DFT results

| Crystal | Space group | Case | Functional | Result |
|---|---|---|---|---|
| CuGaSiSe4 | I-4, No. 82 | electrons | HSE06 + SOC | absolute Seebeck coefficient S(T = 300 K) at doping level N = 1e+18 cm⁻³ -313 μV K⁻¹; absolute Seebeck coefficient S(T = 300 K) at doping level N = 1e+19 cm⁻³ -138 μV K⁻¹; absolute Seebeck coefficient S(T = 300 K) at doping level N = 1e+20 cm⁻³ -70 μV K⁻¹; absolute Seebeck coefficient S(T = 300 K) at doping level N = 1e+21 cm⁻³ -37 μV K⁻¹ |
| Tl2Pt2O7 pyrochlore | - | holes | HSE06 + SOC | absolute Seebeck coefficient S(T = 300 K) at doping level N = 1e+18 cm⁻³ 528 μV K⁻¹; absolute Seebeck coefficient S(T = 300 K) at doping level N = 1e+19 cm⁻³ 332 μV K⁻¹; absolute Seebeck coefficient S(T = 300 K) at doping level N = 1e+20 cm⁻³ 152 μV K⁻¹; absolute Seebeck coefficient S(T = 300 K) at doping level N = 1e+21 cm⁻³ 48 μV K⁻¹ |
| BaLaCuTeSe2 | Cmcm, No. 63 | electrons | HSE06 + SOC | absolute Seebeck coefficient S(T = 300 K) at doping level N = 1e+18 cm⁻³ -431 μV K⁻¹; absolute Seebeck coefficient S(T = 300 K) at doping level N = 1e+19 cm⁻³ -237 μV K⁻¹; absolute Seebeck coefficient S(T = 300 K) at doping level N = 1e+20 cm⁻³ -81 μV K⁻¹ |
| Ge3Sb4O12 | I-43d | electrons | HSE06 + SOC | absolute Seebeck coefficient S(T = 300 K) at doping level N = 1e+18 cm⁻³ -682 μV K⁻¹; absolute Seebeck coefficient S(T = 300 K) at doping level N = 1e+19 cm⁻³ -484 μV K⁻¹; absolute Seebeck coefficient S(T = 300 K) at doping level N = 1e+20 cm⁻³ -290 μV K⁻¹; absolute Seebeck coefficient S(T = 300 K) at doping level N = 1e+21 cm⁻³ -107 μV K⁻¹ |